Calculated properties

| Crystal | Symmetry | System | Method | Remark | Highest optical phonon frequency at Γ [cm^-1] |
|---|---|---|---|---|---|
| Sr3BrCl5 | Amm2, orthorhombic | - | DFT-PBEsol | without LO-TO splitting | 216 |
| ruthenium | - | +1.6% biaxial strain in the (0001) plane, other dimensions held | CHGNet 0.3.0 (machine-learned potential) | without LO-TO splitting | 127 |